{"formula": "Ru₂O₃ (ruthenium(III) oxide)", "sg": "C2/m, No. 12", "xc": "GGA-PBEsol", "unit cell volume [Å³]": 211.1, "number of atoms in the cell": 20, "volume per atom [Å³]": 10.56}
{"formula": "VMoS₄", "sg": "P6̄m2, No. 187", "xc": "PBE+D3(BJ)", "unit cell volume [Å³]": 101.2, "number of formula units Z": 1}
{"formula": "VN₂Br₂", "sg": "Immm, No. 71", "xc": "HSE06+D3", "unit cell volume (Z = 2) [Å³]": 215.0}
{"formula": "GaZnMn₂", "sg": "P4/mmm, No. 123", "xc": "r²SCAN", "unit cell volume (4 atoms) [Å³]": 56.92}